Formula & Space group & Method & Quadrupole coupling size (N) [MHz] & Highest NQR line (N) [MHz] \\
\hline
Hf4CP2N & P-3m1 & r2SCAN & 0.161 & 0.121 \\